{"formula": "CoSi2(111)/monolayer Bi2Se3 junction", "xc": "r2SCAN+rVV10 with HSE06 band edges", "remark": "this method failed a lab check: a barrier's change between two contacts, against spectra", "EF − Ev at the interface [eV]": 1.31}